We ran r²SCAN on AuSr2Ge (space group P4/mmm) and found that its 5d orbital population per Au atom (occupied states) is 9.9, its occupied Au 5d band center relative to the Fermi level is -4.27 eV, its 4s orbital population per Ge atom (occupied states) is 1.8, its occupied Ge 4s band center relative to the Fermi level is -7.67 eV, its 4p orbital population per Ge atom (occupied states) is 3.8 and its occupied Ge 4p band center relative to the Fermi level is -1.20 eV. When MnCdH2Cl8 (space group C2/m) is calculated with r2SCAN+U+rVV10, the 3p orbital population per Cl atom (occupied states) is 5.4 and the normalized first moment of the occupied Cl 3p projected density of states about the VBM is -1.96 eV. We ran r²SCAN on Ir2InGa (space group P4/mmm) and found that its 5d orbital population per Ir atom (occupied states) is 8.1, its occupied Ir 5d band center relative to the Fermi level is -2.77 eV, its 5s orbital population per In atom (occupied states) is 0.9, its occupied In 5s band center relative to the Fermi level is -7.30 eV, its 5p orbital population per In atom (occupied states) is 2.1 and its occupied In 5p band center relative to the Fermi level is -4.67 eV. We ran r²SCAN on Rh3Se4 (space group P-1) and found that its 4d orbital population per Rh atom (occupied states) is 8.1, its occupied Rh 4d band center relative to the Fermi level is -2.98 eV, its 4p orbital population per Se atom (occupied states) is 4.2 and its occupied Se 4p band center relative to the Fermi level is -4.48 eV. We ran r²SCAN on Pd3MnSr2Sb4 (space group P-4m2) and found that its 5p orbital population per Sb atom (occupied states) is 3.9 and its occupied Sb 5p band center relative to the Fermi level is -3.19 eV. We ran r2SCAN+rVV10 on AuSrSbSe3 (space group P2_1/m) and found that its 5d orbital population per Au atom (occupied states) is 9.6, its occupied Au 5d band center relative to the Fermi level is -4.49 eV, its 5s orbital population per Sb atom (occupied states) is 1.9, its occupied Sb 5s band center relative to the Fermi level is -9.02 eV, its 5p orbital population per Sb atom (occupied states) is 2.5 and its 4p orbital population per Se atom (occupied states) is 4.8. When PdSn4 (space group P4/nbm) is calculated with r²SCAN, the 4d orbital population per Pd atom (occupied states) is 9.3, the occupied Pd 4d band center relative to the Fermi level is -3.79 eV, the 5s orbital population per Sn atom (occupied states) is 1.6, the occupied Sn 5s band center relative to the Fermi level is -6.91 eV, the 5p orbital population per Sn atom (occupied states) is 2.4 and the occupied Sn 5p band center relative to the Fermi level is -3.42 eV. When ZrInF5 (space group P2_1/c) is calculated with r²SCAN, the 5s orbital population per In atom (occupied states) is 1.8, the normalized first moment of the occupied In 5s projected density of states about the VBM is -1.19 eV, the 5p orbital population per In atom (occupied states) is 0.5, the normalized first moment of the occupied In 5p projected density of states about the VBM is -3.66 eV, the 4d orbital population per Zr atom (occupied states) is 1.5 and the normalized first moment of the occupied Zr 4d projected density of states about the VBM is -5.67 eV. We ran r²SCAN on Al4AuIrSr2 (space group Amm2) and found that its 5d orbital population per Ir atom (occupied states) is 8.4, its occupied Ir 5d band center relative to the Fermi level is -2.88 eV, its 5d orbital population per Au atom (occupied states) is 9.6, its occupied Au 5d band center relative to the Fermi level is -5.78 eV, its 3p orbital population per Al atom (occupied states) is 2.5 and its occupied Al 3p band center relative to the Fermi level is -2.86 eV. We ran r²SCAN on YCr6P4 (space group P-6m2) and found that its 4d orbital population per Y atom (occupied states) is 2.2, its 3d orbital population per Cr atom (occupied states) is 5.1, its occupied Cr 3d band center relative to the Fermi level is -2.41 eV, its 3p orbital population per P atom (occupied states) is 3.8 and its occupied P 3p band center relative to the Fermi level is -4.55 eV. When Al3Rh2FeTi3 (space group P-62m) is calculated with r²SCAN, the 3d orbital population per Ti atom (occupied states) is 2.9, the occupied Ti 3d band center relative to the Fermi level is -2.31 eV, the 3d orbital population per Fe atom (occupied states) is 6.9, the occupied Fe 3d band center relative to the Fermi level is -2.37 eV, the 4d orbital population per Rh atom (occupied states) is 8.4 and the occupied Rh 4d band center relative to the Fermi level is -3.19 eV. We ran r²SCAN on Aurivillius NbBi2O5F (space group Pca2_1) and found that its 2p orbital population per O atom (occupied states) is 4.9, its normalized first moment of the occupied O 2p projected density of states about the VBM is -2.59 eV, its 2p orbital population per F atom (occupied states) is 5.6 and its normalized first moment of the occupied F 2p projected density of states about the VBM is -4.10 eV.